Computed values

Calculations on hexagonal Tm5Tl3 (space group No. 193) with r2SCAN yield an electrons per atom (filled shells, Tm 5d) of 1.9, a band centre from the Fermi level (filled shells, Tm 5d) of -1.46 eV, an electrons per atom (filled shells, Tl 6s) of 1.3, a band centre from the Fermi level (filled shells, Tl 6s) of -6.86 eV, an electrons per atom (filled shells, Tl 6p) of 2.6 and a band centre from the Fermi level (filled shells, Tl 6p) of -1.52 eV.